alpha-NiS (P6$_{3}$/mmc, #194), double counting: fixed, kelvin: 600
functional: PBEsol+DMFT at 600 K with a fixed double counting, paramagnetic
DMFT mass enhancement: 1.6
electronic specific heat coefficient γ per formula unit from dynamical mean-field theory: 4.7 mJ/(mol K²)
largest PM-state long-lived site magnetic moment along one axis calculated with DMFT: 0.2 Bohr magnetons
maximum DMFT instantaneous local moment √⟨m_z²⟩: 1.11 Bohr magnetons
observed: NiS (nickel arsenide structure, P63/mmc): Sommerfeld coefficient 7.12 mJ/(mol K²) (metallic phase stabilised by non-stoichiometry)